When AlPo3Sc in #40 is calculated with r2SCAN+rVV10, the volume of the unit cell (20 atoms) is 713.2 Å³.
We ran GGA-PBEsol on La3LuSSeTe2 in #6 and found that its unit cell volume is 220.9 Å³ and its number of atoms in the cell is 8.
When O4RhSr2 in #139 is calculated with SevenNet-0 (machine-learned potential), the unit cell volume is 198.4 Å³ and the number of atoms in the cell is 14.
When Al3Bi4In in #156 is calculated with r2SCAN meta-GGA, the unit cell volume (8 atoms) is 270.3 Å³.
When BaNi3O4 in #65 is calculated with r2SCAN meta-GGA, the cell volume is 234.0 Å³ and the number of formula units Z is 2.
When double perovskite O6Sr2TeZn in #87 is calculated with r2SCAN meta-GGA, the volume of the unit cell (Z = 2) is 250.8 Å³.
We ran r2SCAN+SOC on MoNb4Ta in #65 and found that its unit cell volume is 210.5 Å³ and its number of atoms in the cell is 12.
We ran r2SCAN+D4 on Li4Cu2Te2Se in P-3m1 and found that its unit-cell volume (9 atoms) is 174.7 Å³.
We ran GGA-PBE on Al2O5Si in #63 and found that its unit-cell volume (32 atoms) is 304.8 Å³.
When CsLiTe in #129 is calculated with PBEsol+D3(BJ), the unit cell volume is 189.4 Å³ and the number of atoms in the cell is 6.
When rocksalt GaN in #225 is calculated with r2SCAN meta-GGA, the volume of the conventional unit cell (Z = 4) is 74.96 Å³.
When NiZr2 in #140 is calculated with PET-OMat-S (machine-learned potential), the volume of the unit cell is 221.4 Å³ and the number of atoms in the cell is 12.
We ran HSE06 hybrid DFT on Ba2GeMg2Si in #26 and found that its volume of the conventional unit cell is 336.6 Å³ and its number of formula units Z is 2.
We ran PET-OMat-S (machine-learned potential) on AlAsGa2P2 in #156 and found that its conventional cell volume is 130.6 Å³ and its number of formula units Z is 1.
When SnPI in P3m1 is calculated with PBE+D3(BJ), the volume of the conventional unit cell is 83.85 Å³, the number of formula units Z is 1 and the volume per atom is 27.95 Å³.
We ran EAM (force field) on Fe2CoNi in P4mm (remark: doubtful: it relaxed to a cell whose proportions differ from the given one's by over 8%) and found that its unit cell volume (Z = 3) is 137.5 Å³.
When CaF2 in Pnma is calculated with GGA-PBE, the unit cell volume (12 atoms) is 155.2 Å³.
When AsBaN in #187 is calculated with r2SCAN+rVV10, the unit cell volume (Z = 2) is 155.8 Å³.
When B2 CuY is calculated with GGA-PBEsol, the volume of the unit cell is 40.13 Å³, the number of atoms in the cell is 2 and the volume per atom is 20.06 Å³.
We ran r2SCAN meta-GGA on Ca3O9SrTa2 in #164 and found that its cell volume is 225.5 Å³ and its number of formula units Z is 1.
We ran EAM (force field) on Ta3W5 in Pmmm and found that its unit-cell volume is 132.2 Å³ and its number of formula units Z is 1.
When O2SSeTe2 in #6 is calculated with HSE06+D3, the cell volume V is 122.3 Å³, the number of atoms in the cell is 6 and the volume per atom is 20.39 Å³.
When Ca3ZrSi2O9 in P21/c is calculated with GGA-PBEsol, the volume of the unit cell (60 atoms) is 775.8 Å³.
When Mg2Re2Te5 in #148 is calculated with r2SCAN meta-GGA, the volume of the unit cell (hexagonal axes) is 2905 Å³, the number of atoms in the cell is 81 and the volume per atom is 35.87 Å³.
When Ge3Sn4Zr in #156 is calculated with DFT-LDA, the unit cell volume (Z = 1) is 236.7 Å³.
We ran r2SCAN+rVV10 on HfK3Sc3Se8 in #166 and found that its cell volume (hexagonal axes) is 1213 Å³ and its number of atoms in the cell is 45.
When InMnTi2 in #123 is calculated with MACE-MPA-0 (machine-learned potential) (remark: doubtful: it relaxed to a cell whose proportions differ from the given one's by over 8%), the unit-cell volume is 64.59 Å³, the number of atoms in the cell is 4 and the volume per atom is 16.15 Å³.
We ran GGA-PBEsol on ScVO3 in Pnma and found that its unit cell volume is 198.8 Å³ and its number of formula units Z is 4.
When Br3ClW in #2 is calculated with r2SCAN+U+rVV10, the cell volume (Z = 2) is 282.4 Å³.
When NiPtIr6 in P4/nmm is calculated with r2SCAN meta-GGA, the volume of the unit cell (Z = 2) is 225.0 Å³.
We ran r2SCAN+U+rVV10 on F20MgMo3 in #14 and found that its unit cell volume (48 atoms) is 654.7 Å³.
When CaO6SrV2 in #26 is calculated with r2SCAN+U, the unit cell volume (20 atoms) is 223.2 Å³.